DFT results

formula, symmetry, case, theory, largest ratio of power factor to scattering time at room temperature [×10¹⁰ W/(m K² s)], largest ratio of power factor to scattering time at 600 K [×10¹⁰ W/(m K² s)]
Y2ZnS4, "Pnma, #62", conduction electrons, r²SCAN + spin-orbit coupling, 13, 25